Computed values

PBE+D3(BJ) gives ScGaSe2Te (#160) a unit cell volume (hexagonal axes, Z = 3) of 356.6 Å³.

GGA-PBE gives hcp manganese (#194) a unit cell volume (2 atoms) of 21.27 Å³ and a volume per atom of 10.64 Å³.

PBE+D3(BJ) gives α-cristobalite germanium dioxide a unit cell volume of 171.7 Å³ and a number of atoms in the cell of 12.

PBE+D3(BJ) gives MgZnO2 (#123) a unit cell volume (4 atoms) of 38.74 Å³.